Nb$_{2}$VW$_{3}$ in P4/mmm was studied in HSE, where its cell volume V equals 95.53 Å³ and its number of atoms in the cell equals 6.

Within r²SCAN, CdKP$_{2}$Rb$_{3}$ in R3m is found to have a cell volume V (hexagonal axes, Z = 3) of 830.0 Å³.